First-principles data

| crystal | space group | theory | result |
|---|---|---|---|
| Au2HgSiSe4 | No. 121 | r2SCAN | conventional cell volume (16 atoms) 408.0 Å³ |
| C5Si3 | P3m1 | SevenNet-0 (machine-learned potential) | cell volume (8 atoms) 72.58 Å³ |